{"formula": "PdNi2Al", "sg": "P4/mmm", "xc": "revTPSS", "remark": "another spin order may be lower", "magnetic moment [μB per formula unit]": 0.74}
{"formula": "Os2Ge3", "sg": "P-4c2", "xc": "hybrid DFT (HSE06)", "total magnetic moment [μB per formula unit]": 0.00}
{"formula": "Hg(OH)F", "sg": "Pmn21", "xc": "optB86b-vdW", "magnetic moment per formula unit [μB]": 0.00}
{"formula": "TiCrNiAl", "sg": "F-43m", "xc": "DFT (LDA)", "remark": "another spin order may be lower", "magnetic moment [μB/formula unit]": 1.04}
{"formula": "Sr3Be2O5", "sg": "P21/c", "xc": "r2SCAN+rVV10", "total spin moment per formula unit [μB]": 0.00}
{"formula": "LiCaN", "sg": "P42/mmc", "xc": "hybrid DFT (HSE06)", "magnetic moment [μB/formula unit]": 0.00}
{"formula": "KNaO", "sg": "P4/nmm", "xc": "r2SCAN+rVV10", "total magnetic moment [μB per formula unit]": 0.00}
{"formula": "Zr5Si2O4S4", "sg": "I4/mmm", "xc": "DFT-PBE", "total magnetic moment [μB per formula unit]": 0.00}
{"formula": "CsMn(PO4)2", "sg": "C2/m", "xc": "r2SCAN+U", "net moment [μB/formula unit]": 0.00}
{"formula": "MoGaGe", "sg": "I4mm", "xc": "DFT (r2SCAN)", "magnetic moment per formula unit [μB]": 0.00}
{"formula": "Mn2Cu5Au5", "sg": "C2/m", "xc": "DFT (r2SCAN)", "net magnetic moment [μB per formula unit]": 0.00}
{"formula": "HgFeGe2O6", "sg": "C222", "xc": "DFT (r2SCAN)", "magnetic moment per formula unit [μB]": 0.00}